With PET-OMat-S (machine-learned potential), we obtain for tetragonal VMo$_{8}$ (I4/mmm, no. 139) (remark: without LO-TO splitting) a highest zone-center phonon of 272 cm⁻¹. With DFT-r2SCAN, we obtain for orthorhombic TiAg (Pmma, no. 51) (+2.4% biaxial strain in the (010) plane, other dimensions held) (remark: without LO-TO splitting) a highest zone-center phonon of 194 cm⁻¹. With PET-MAD-S 1.6+D3(BJ) (machine-learned potential), we obtain for CsKSeF6 (P312) (remark: without LO-TO splitting) a highest zone-center phonon of 489 cm⁻¹. Calculations on tetragonal HfCdZn$_{4}$ (P4/mmm, no. 123) with PET-MAD-S 1.6 (machine-learned potential) (remark: without LO-TO splitting) yield a highest zone-center phonon of 175 cm⁻¹. With DFT-r2SCAN, we obtain for hexagonal Y$_{2}$AgCuO$_{4}$ (P$\bar{6}$m2, no. 187) (remark: without LO-TO splitting) a highest zone-center phonon of 708 cm⁻¹. Calculations on hexagonal Hf$_{2}$GaO (P6$_{3}$/mmc, no. 194) with DFT-PBEsol (remark: without LO-TO splitting) yield a highest zone-center phonon of 463 cm⁻¹. Calculations on orthorhombic Cs$_{2}$BeTe$_{2}$ (Ibam, no. 72) with r²SCAN+rVV10 (remark: without LO-TO splitting) yield a highest zone-center phonon of 430 cm⁻¹. Calculations on Fe2WO6 (Pbcn) with r²SCAN+U (remark: without LO-TO splitting) yield a highest zone-center phonon of 881 cm⁻¹. With r²SCAN+rVV10, we obtain for rhombohedral ScH$_{2}$Br (R$\bar{3}$m, no. 166) (remark: without LO-TO splitting) a highest zone-center phonon of 1268 cm⁻¹. With PET-OMAD-S+D3(BJ) (machine-learned potential), we obtain for tetragonal MgGa$_{2}$SnN$_{4}$ (I$\bar{4}$2m, no. 121) (remark: without LO-TO splitting) a highest zone-center phonon of 657 cm⁻¹. With DFT-PBEsol, we obtain for NaAuSe (Cmcm) (remark: doubtful: it relaxed to a cell whose proportions differ from the given one's by over 8%; without LO-TO splitting) a highest zone-center phonon of 233 cm⁻¹. With DFT-r2SCAN, we obtain for Sr3AgBiO6 (R-3c) (remark: without LO-TO splitting) a highest zone-center phonon of 581 cm⁻¹. With PET-OMAD-S (machine-learned potential), we obtain for K5AuCl4 (C2/m) (remark: without LO-TO splitting) a highest zone-center phonon of 153 cm⁻¹. Calculations on rhombohedral Mo$_{2}$GeSn (R$\bar{3}$m, no. 166) with DFT-PBEsol (remark: without LO-TO splitting) yield a highest zone-center phonon of 345 cm⁻¹. With r²SCAN+U, we obtain for trigonal MnTiTeO$_{6}$ (P$\bar{3}$1c, no. 163) (remark: without LO-TO splitting) a highest zone-center phonon of 711 cm⁻¹. With DFT-r2SCAN, we obtain for tetragonal CdPdAu$_{6}$ (I4/mmm, no. 139) (at 2 GPa) (remark: without LO-TO splitting) a highest zone-center phonon of 161 cm⁻¹.